Computed values

Zr4PdC2 (space group Cmcm); r²SCAN (remark: metallic, and in good metals electrons carry most of the heat); bulk over shear modulus 1.87; longitudinal sound speed 6.36 km/s; transverse sound speed 3.55 km/s; mean sound speed 3.95 km/s; Debye temperature 463 K; minimum lattice thermal conductivity 1.2 W/(m K)
hexagonal Li8GeO6 (space group P6_3cm, hexagonal); r²SCAN; bulk over shear modulus 1.43; longitudinal sound speed 7.64 km/s; transverse sound speed 4.59 km/s; mean sound speed 5.08 km/s; Debye temperature 721 K; minimum lattice thermal conductivity 2.1 W/(m K)
orthorhombic Sc3IrC4 (space group Immm, orthorhombic); r²SCAN (remark: metallic, and in good metals electrons carry most of the heat); bulk over shear modulus 1.62; longitudinal sound speed 7.41 km/s; transverse sound speed 4.32 km/s; mean sound speed 4.79 km/s; Debye temperature 629 K; minimum lattice thermal conductivity 1.7 W/(m K)
rhombohedral V2IrN (space group R3m, rhombohedral); r²SCAN (remark: metallic, and in good metals electrons carry most of the heat); bulk over shear modulus 1.99; longitudinal sound speed 6.67 km/s; transverse sound speed 3.66 km/s; mean sound speed 4.08 km/s; Debye temperature 544 K; minimum lattice thermal conductivity 1.6 W/(m K)
Ba3Fe2RuO9 (space group P63mc); r²SCAN+U (remark: metallic, and in good metals electrons carry most of the heat); bulk over shear modulus 2.12; longitudinal sound speed 5.70 km/s; transverse sound speed 3.07 km/s; mean sound speed 3.43 km/s; Debye temperature 429 K; minimum lattice thermal conductivity 1.2 W/(m K)
PdAgZn2 (space group P4/mmm); r²SCAN (remark: metallic, and in good metals electrons carry most of the heat); bulk over shear modulus 4.72; longitudinal sound speed 4.09 km/s; transverse sound speed 1.66 km/s; mean sound speed 1.88 km/s; Debye temperature 229 K; minimum lattice thermal conductivity 0.69 W/(m K)
orthorhombic Zr3Rh2PdIn2Al (space group Amm2, orthorhombic); r²SCAN (remark: metallic, and in good metals electrons carry most of the heat); bulk over shear modulus 2.57; longitudinal sound speed 4.99 km/s; transverse sound speed 2.52 km/s; mean sound speed 2.83 km/s; Debye temperature 318 K; minimum lattice thermal conductivity 0.80 W/(m K)
cubic CsEuF3 (space group Pm-3m, cubic); r²SCAN; bulk over shear modulus 2.20; longitudinal sound speed 3.77 km/s; transverse sound speed 2.01 km/s; mean sound speed 2.24 km/s; Debye temperature 239 K; minimum lattice thermal conductivity 0.55 W/(m K)
hexagonal Er2Ni12P7 (space group P-6, hexagonal); r²SCAN (remark: metallic, and in good metals electrons carry most of the heat); bulk over shear modulus 2.41; longitudinal sound speed 5.98 km/s; transverse sound speed 3.09 km/s; mean sound speed 3.46 km/s; Debye temperature 449 K; minimum lattice thermal conductivity 1.3 W/(m K)
hexagonal Zr6NiSe2 (space group P-62m, hexagonal); r²SCAN (remark: metallic, and in good metals electrons carry most of the heat); bulk over shear modulus 1.88; longitudinal sound speed 5.49 km/s; transverse sound speed 3.06 km/s; mean sound speed 3.41 km/s; Debye temperature 377 K; minimum lattice thermal conductivity 0.89 W/(m K)
tetragonal MgVRh2 (space group P4/mmm, tetragonal); r²SCAN (remark: metallic, and in good metals electrons carry most of the heat); bulk over shear modulus 2.30; longitudinal sound speed 5.65 km/s; transverse sound speed 2.97 km/s; mean sound speed 3.32 km/s; Debye temperature 409 K; minimum lattice thermal conductivity 1.1 W/(m K)
Y6Mg5Sn (space group Cmmm); r²SCAN (remark: metallic, and in good metals electrons carry most of the heat); bulk over shear modulus 1.65; longitudinal sound speed 4.72 km/s; transverse sound speed 2.73 km/s; mean sound speed 3.03 km/s; Debye temperature 300 K; minimum lattice thermal conductivity 0.63 W/(m K)